Compound & Symmetry & System & Theory & Remark & Result \\
\hline
TiCaO3 & #167 & - & r²SCAN & - & average atomic basin volume of calcium from Bader analysis 11.6 Å^3; average atomic basin volume of titanium from Bader analysis 6.6 Å^3; average atomic basin volume of oxygen from Bader analysis 12.6 Å^3 \\
delafossite CuYO2 & #166 & Cu antisite on the Y site (CuY), in the growth that favours it most & r²SCAN with HSE06 band edges & further charges may be stable & defect formation energy at the valence band maximum (q = -1) 3.10 eV; defect formation energy at the valence band maximum (q = -2) 4.81 eV; defect formation energy at the valence band maximum (q = -4) 11.89 eV \\
InAuMn & #107 & - & rMS-RPBEl & - & DOS near E_F (about ±0.2 eV) 0.438 states/eV per atom; Fermi velocity averaged over the Fermi surface 6.311 10⁵ m/s; spin polarisation near the Fermi level -38.60 %; highest spin moment of any atom 3.852 μ_B \\
Ga4Ti3Hf2 (100) & #63 & - & r²SCAN & - & WF 4.56 eV \\
RhPdCu & P4/nmm & - & r²SCAN & - & C_abs/V of a small sphere in water (400–700 nm) 13 μm²/μm³; C_abs/V of a small sphere in water (700–1350 nm) 2.6 μm²/μm³ \\
ordered CdGe0.5Si0.5P2 & #82 & - & Boltzmann equation in r²SCAN & - & coherence fraction κ_C/(κ_P + κ_C) at 300 K from r2SCAN BTE calculations 0.00 %; ratio of κ_L in the most conductive direction to that in the least conductive at 300 K (Boltzmann transport, r²SCAN) 1.08; lowest directional κ_L at 300 K (r2SCAN, phonon BTE) 12.36 W m-1 K-1; mean relative phonon linewidth at 300 K (BTE, r2SCAN) 0.90 %; lattice thermal conductivity (κ_xx + κ_yy + κ_zz)/3 at 300 K in r2SCAN 13.0 W m-1 K-1 \\
NdCoAl4 & Pmma & - & r²SCAN & - & (1/ρ)(dρ/dT) at 300 K 0.37 % per K; resistivity ρ at T = 77 K 9.1 uOhm cm; resistivity of a 8 nm nanowire along the most favorable of the three axes at 300 K 110 uOhm cm; current-weighted electron mean free path at 300 K 12 nm; Drude lifetime τ_D at T = 300 K 20 fs; electron thermal conductivity k_e at 300 K (WF law) 11 W m-1 K-1 \\
GaAgSc & #12 & - & r²SCAN & - & volume per atom 18.6 A^3/atom \\
Ga4Zn2Mg3 & #12 & - & r²SCAN & - & ε″ (interband, 0.5 eV) 38; ε″ (interband, 0.75 eV) 49; ε″ (interband, 1 eV) 41; ε″ (interband, 1.25 eV) 36; ε″ (interband, 1.5 eV) 31; ε″ (interband, 2 eV) 46 \\
MnAs2S4 & #12 & - & r²SCAN+rVV10 & - & average phonon frequency of the Mn atoms 145 cm^-1; average phonon frequency of the As atoms 145 cm^-1; average phonon frequency of the S atoms 223 cm^-1 \\
Pt4RhMo & #12 & - & r²SCAN & - & average Bader charge of Mo 1.24 e; average Bader charge of Rh 0.10 e; average Bader charge of Pt -0.33 e \\
Co–Fe–Nb metallic glass (49 at.% Co, 33 at.% Fe and 18 at.% Nb) & - & - & r²SCAN & a learned potential made the glass & harmonic phonon specific heat at 100 K 0.222 kJ/(kg K); harmonic phonon specific heat at 150 K 0.294 kJ/(kg K); harmonic phonon specific heat at 200 K 0.330 kJ/(kg K); harmonic phonon specific heat at 250 K 0.349 kJ/(kg K); harmonic phonon specific heat at 300 K 0.360 kJ/(kg K); harmonic phonon specific heat at 400 K 0.372 kJ/(kg K) \\
AlNi2V & #225 & - & rSCAN & - & DOS near E_F (about ±0.2 eV) 0.819 states/eV per atom; Fermi velocity averaged over the Fermi surface 2.493 10⁵ m/s \\
Cr/InAs (001) interface & - & - & r²SCAN with HSE06 band edges & this method failed a lab check: a barrier's change between two contacts on one III–V crystal; this method failed a lab check: a barrier's change between two nitrides or other such compounds on Si or Ge & barrier height Φ_Bn -0.39 eV; barrier height Φ_Bp 0.64 eV \\
LaAsTe (101) grown on La2Hf2O7 (110) & - & - & r²SCAN+rVV10 & - & work of separation per unit area 0.65 J m-2; shortest nearest-neighbour distance across the interface 2.20 Å; interface dipole (ID) 1.28 eV \\
ZrSe2Cl12 & #43 & - & r²SCAN with spin–orbit coupling & - & spin-splitting energy ΔE (VB) 0.00 meV; magnitude of the conduction-band spin splitting 22 meV; conduction-band spin-splitting coefficient α 0.12 eV Å \\
Sr2NiAu & Amm2 & - & r²SCAN & - & reflectance at 450 nm 52 %; reflectance at 550 nm 50 %; reflectance at 633 nm 51 %; reflectance at 650 nm 50 % \\
Mn5CaCl12 & #12 & - & r²SCAN+U+rVV10 & - & Mn 3d electron count per atom (filled states) 5.2; occupied Mn 3d band center relative to the valence band maximum -2.78 eV; Cl 3p electron count per atom (filled states) 5.6; occupied Cl 3p band center relative to the valence band maximum -2.48 eV \\
VO2F & #85 & - & r²SCAN+rVV10 & - & density ρ 2.71 g/cm3; cohesive energy 5.52 eV/atom \\
Sr2Si5N8 & #31 & - & r²SCAN & - & energy above the convex hull 0.0 meV atom⁻¹; cohesive energy 5.74 eV/atom; density ρ 3.90 g/cm3 \\
InMg4Ba2Ge3 & #115 & - & r²SCAN & - & unscreened Drude plasma energy 3.67 eV; smallest principal value of unscreened ħω_p 0.86 eV; lowest bulk plasmon energy 11.63 eV; solar absorptance of an opaque sample 51 %; luminous transmittance of a 10 nm thick film 28 %; spectral width of the indefinite-permittivity range 0.19 eV \\
ordered Ge0.75Si0.25 & #160 & - & LDA & - & formation energy per atom 0.01 eV/atom \\
Ga5CuCo6 & #71 & - & r²SCAN & metallic, and in good metals electrons carry most of the heat & bulk/shear modulus ratio 1.79; longitudinal wave speed c_L 5.52 km s⁻¹; transverse sound velocity 3.12 km s⁻¹; average sound velocity 3.47 km s⁻¹; Debye temperature 456 K; κ_min 1.3 W m-1 K-1 \\
In2Si2O7 & #12 & -2.4% uniaxial strain along [010] & rev-vdW-DF2 & - & calculated bandgap 3.00 eV \\